r2SCAN predicts that LiAgBi2S4 (P2/m) has an electron mass parallel to the b-axis of 0.19 m_e, an electron mass parallel to the c-axis of 0.20 m_e and a conduction-band effective mass along the bc-plane normal of 1.6 m_e.

r²SCAN+rVV10 gives Sn3S2I2 (C2/m) an electron mass parallel to the b-axis of 0.21 m_e, an electron effective mass at 22° from the c axis of 0.27 m_e and an electron effective mass at 17° from [101] of 0.39 m_e.

r²SCAN+U gives BaLu2CoO5 (Pnma) an electron mass parallel to the c-axis of 6.7 m_e, an electron effective mass along the a axis of 7.1 m_e and an electron mass parallel to the b-axis of 8.7 m_e.

r²SCAN+rVV10 gives AgTcCl5 (P-1) a [111]-direction electron mass of 0.49 m_e.